* Ce₂Co₄GeP₃ in #115: r²SCAN ΔE_hull 16 meV/atom, E_coh per atom 4.98 eV per atom, electronic DOS g(EF) 0.52 per eV per atom, bare Sommerfeld coefficient 12.2 mJ/(mol K²), density ρ 7.78 g/cm^3
* YIrSi₃ in #107: r²SCAN ΔE_hull 5 meV/atom, E_coh per atom 5.88 eV per atom, electronic DOS g(EF) 0.25 per eV per atom, bare Sommerfeld coefficient 2.90 mJ/(mol K²), density ρ 7.12 g/cm^3, spin-orbit-corrected formation energy per atom -0.823 eV per atom